DFT results

CdPb3STe3 in Amm2 by DFT-HSE06 => formation energy per atom -0.46 eV per atom
Hf2Pt4Sb4Zr in I-42m by HSE06 + spin-orbit coupling => intrinsic carrier density at 900 K 3.1e+16 cm⁻³